Computed values

Ca3Ga2GeSi (Imm2)
functional: r2SCAN
VLT (10 nm film): 27 %
spectral width of the hyperbolic regime: 0.62 eV
absorptive part ε2 of the interband dielectric function averaged from 800 to 2500 nm: 8.9

Ba3PtAu (C2/m, No. 12)
functional: r2SCAN
VLT (10 nm film): 59 %
spectral width of the hyperbolic regime: 0.00 eV
absorptive part ε2 of the interband dielectric function averaged from 800 to 2500 nm: 26

Y6Ge2AsTe3 (C2/m, No. 12)
functional: r2SCAN+rVV10
VLT (10 nm film): 42 %
spectral width of the hyperbolic regime: 0.00 eV
absorptive part ε2 of the interband dielectric function averaged from 800 to 2500 nm: 3.3

AgSeS (R3m, No. 160)
functional: r2SCAN
VLT (10 nm film): 73 %
spectral width of the hyperbolic regime: 0.00 eV
absorptive part ε2 of the interband dielectric function averaged from 800 to 2500 nm: 5.3

Ca2Cu2Ga (Immm, No. 71)
functional: r2SCAN
VLT (10 nm film): 39 %
spectral width of the hyperbolic regime: 0.00 eV
absorptive part ε2 of the interband dielectric function averaged from 800 to 2500 nm: 40

Ba2Au3Sn (Pmm2, No. 25)
functional: r2SCAN
VLT (10 nm film): 39 %
spectral width of the hyperbolic regime: 0.00 eV
absorptive part ε2 of the interband dielectric function averaged from 800 to 2500 nm: 24

Zr3NbN4 (R-3m, No. 166)
functional: r2SCAN
VLT (10 nm film): 52 %
spectral width of the hyperbolic regime: 0.00 eV
absorptive part ε2 of the interband dielectric function averaged from 800 to 2500 nm: 34

CaAgO2 (Cmmm, No. 65)
functional: r2SCAN
VLT (10 nm film): 70 %
spectral width of the hyperbolic regime: 0.27 eV
absorptive part ε2 of the interband dielectric function averaged from 800 to 2500 nm: 17

Hf2AgZn3 (Fmmm, No. 69)
functional: r2SCAN
VLT (10 nm film): 28 %
spectral width of the hyperbolic regime: 0.00 eV
absorptive part ε2 of the interband dielectric function averaged from 800 to 2500 nm: 17

SnSbSe4 (C2/m, No. 12)
functional: r2SCAN+rVV10
VLT (10 nm film): 55 %
spectral width of the hyperbolic regime: 0.26 eV
absorptive part ε2 of the interband dielectric function averaged from 800 to 2500 nm: 4.2

La3Ta2P2N4 (I4/mmm, No. 139)
functional: r2SCAN
VLT (10 nm film): 33 %
spectral width of the hyperbolic regime: 0.41 eV
absorptive part ε2 of the interband dielectric function averaged from 800 to 2500 nm: 2.1

LaRuPO (P4/nmm, No. 129)
functional: r2SCAN
VLT (10 nm film): 35 %
spectral width of the hyperbolic regime: 0.42 eV
absorptive part ε2 of the interband dielectric function averaged from 800 to 2500 nm: 2.3

Fr2YbF4 (I4/mmm, No. 139)
functional: r2SCAN
VLT (10 nm film): 97 %
spectral width of the hyperbolic regime: 0.00 eV
absorptive part ε2 of the interband dielectric function averaged from 800 to 2500 nm: 0.25

BaMg2AgAu (I4mm, No. 107)
functional: r2SCAN
VLT (10 nm film): 35 %
spectral width of the hyperbolic regime: 0.00 eV
absorptive part ε2 of the interband dielectric function averaged from 800 to 2500 nm: 44